DFT results

cubic BaMoO3 (-1% uniaxial strain along [111]) was studied in LAK, where its cell volume per atom equals 14 Å³ per atom.
Mn2ScS4 [P4_1] was studied in HSE06, where its computed energy band gap equals 1.3 eV.
Na4ZnAs2 [R-3m] (-0.8% biaxial strain in the (0001) plane) was studied in r2SCAN, where its lowest zone-center optical phonon frequency (negative if imaginary) equals 40.31 cm-1.
Within r2SCAN shifted to the HSE06 gap, KCmO2 [R-3m] is found to have a long-wavelength limit of the optical refractive index n∞ of 1.93, an optical dielectric constant of 3.74, a 589 nm refractive index of 1.98, a long-wavelength refractive-index anisotropy of 0.119, a 589 nm birefringence of 0.135 and an Abbe number Vd of 28.
Within r2SCAN, SrAg2VS4 [I222] is found to have a cell volume per atom of 22 Å³ per atom.
Within r2SCAN+rVV10, CuSe6Cl2 [P-1] is found to have a maximum integrated spin magnetization within an atomic sphere of 0.43 Bohr magnetons.
Within r2SCAN+SOC, SrYAl4 [F-43m] (+1% biaxial strain in the (110) plane) is found to have a computed energy band gap of 0.0 eV.
Within r2SCAN, the (041) face of CrB-type HfAl is found to have a surface energy σ of 2.0 J/m2.